DFT results

Sc2Ni2Si [Immm] by r2SCAN => conventional cell volume (Z = 2) 152.7 Å³
RbYTe2 [P-3m1] by r2SCAN => conventional cell volume 152.2 Å³, number of formula units Z 1, volume per atom 38.04 Å³
Hg4SSeTe2 [P-42m] by Stillinger-Weber (force field) => conventional cell volume 239.7 Å³, number of formula units Z 1
ZrTaSiSn [P3m1] by PET-MAD-S 1.6 (machine-learned potential) => conventional cell volume (Z = 4) 327.5 Å³
Li5VO4F [Cm] by r2SCAN => conventional cell volume (22 atoms) 198.4 Å³
anatase HfO2 [I41/amd] by PBE => conventional cell volume 169.7 Å³, number of formula units Z 4, volume per atom 14.14 Å³
NbO2F (niobium dioxide fluoride) [P4mm] by r2SCAN => conventional cell volume (Z = 4) 295.0 Å³, volume per atom 18.44 Å³
clinopyroxene CaZnGe2O6 [C2/c] by r2SCAN => conventional cell volume (Z = 4) 477.6 Å³
Pt2Al [P63/mmc] by PBEsol => conventional cell volume 87.53 Å³, number of atoms in the cell 6
Cu2CdSnSe3Te [Amm2] by PET-OMAD-S (machine-learned potential) => conventional cell volume 810.5 Å³, number of formula units Z 4, volume per atom 25.33 Å³
LaFBrI [R3m] by BEEF-vdW => conventional cell volume (hexagonal axes, Z = 3) 379.2 Å³
L12 ScPd3 [Pm-3m] by PET-OMAD-S (machine-learned potential) => conventional cell volume (4 atoms) 61.46 Å³
AuSn4Sb [R-3m] by r2SCAN+D3(BJ)-ATM => conventional cell volume (hexagonal axes) 496.4 Å³, number of atoms in the cell 18
Cr2OsO6 [P42/mnm] by r2SCAN+U => conventional cell volume 183.1 Å³, number of formula units Z 2
Ca3PdGa3Sn2 [P-62m] by PET-MAD-S 1.6 (machine-learned potential) => conventional cell volume 205.3 Å³, number of atoms in the cell 9
MoSSe [Cm] by rev-vdW-DF2 => conventional cell volume (Z = 4) 230.6 Å³, volume per atom 19.21 Å³
Sc5Si2Sb2 [Cmce] by r2SCAN => conventional cell volume (Z = 4) 774.4 Å³
KNaAu2H6 [P4/m] by r2SCAN => conventional cell volume (20 atoms) 286.0 Å³
LiMgRhO4 [Imma] by r2SCAN => conventional cell volume (Z = 4) 301.3 Å³, volume per atom 10.76 Å³
SrRh2SiGe [Cm] by MACE-MPA-0 (machine-learned potential) => conventional cell volume (30 atoms) 572.2 Å³, volume per atom 19.07 Å³
V4SnGe3H4 [P-6m2] by MACE-MPA-0 (machine-learned potential) (remark: doubtful: it relaxed to a cell whose proportions differ from the given one's by over 8%) => conventional cell volume 133.3 Å³, number of formula units Z 1
Ca8N2P2TeSe [Amm2] by LDA => conventional cell volume 625.0 Å³, number of formula units Z 2
AgSn2 [Fm-3m] by PBE => conventional cell volume (Z = 4) 320.7 Å³
CdZn4Se5 [R3m] by PBE => conventional cell volume (hexagonal axes) 758.7 Å³, number of formula units Z 3
Mg3PdAl3Sn2 [P-62m] by MACE-MPA-0 (machine-learned potential) => conventional cell volume 184.9 Å³, number of atoms in the cell 9
PbGe5Se6 [P-62m] by PET-OMat-S (machine-learned potential) => conventional cell volume 290.2 Å³, number of formula units Z 1
GeTe3 [P4/mmm] by LDA => conventional cell volume (Z = 1) 115.5 Å³, volume per atom 28.87 Å³
HgMg3Te4 [P-43m] by PBEsol => conventional cell volume 269.0 Å³, number of formula units Z 1
Zr5Si3O [P63/mcm] by r2SCAN => conventional cell volume (18 atoms) 303.1 Å³, volume per atom 16.84 Å³
Nb2S3Se [P3m1] by GFN1-xTB (tight binding) => conventional cell volume 98.93 Å³, number of formula units Z 1, volume per atom 16.49 Å³
Sr4In3AuN4 [I4mm] by r2SCAN => conventional cell volume (24 atoms) 483.3 Å³, volume per atom 20.14 Å³
Mg3Cd2BeS3Te3 [Cm] by WC => conventional cell volume (24 atoms) 627.2 Å³